Crystal  Space group  Method  Energy relative to the Pmc21 ordering [meV/atom]
monoclinic ordered CaMgSi0.5Ge0.5  P2_1/m  HSE06 hybrid DFT  0.039